First-principles data

Crystal & Space group & Case & Theory & Result \\
\hline
tetragonal Fe$_{6}$CoPt$_{2}$Ni$_{3}$ & No. 99 & - & PET-OMat-S (machine-learned potential) & heat of formation -0.08 eV per atom \\
orthorhombic SrSnO$_{3}$ & No. 63 & vacancy on the tin sublattice (VSn) & r2SCAN with HSE06 band edges & N$_{unpaired}$ (q = +2) 0.00; N$_{unpaired}$ (q = +1) 1; N$_{unpaired}$ (q = 0) 0.00; N$_{unpaired}$ (q = -1) 1; N$_{unpaired}$ (q = -2) 0.00; N$_{unpaired}$ (q = -3) 1 \\
rhombohedral Hf$_{2}$VMn$_{3}$ & No. 166 & - & r2SCAN & ε$_{1}$ at 633 nm 6.0; imaginary part of the dielectric constant at a wavelength of 633 nm 23 \\
tetragonal Sr$_{2}$Cu$_{4}$Ga$_{3}$Al & No. 115 & - & r2SCAN & heat of formation -0.30 eV per atom \\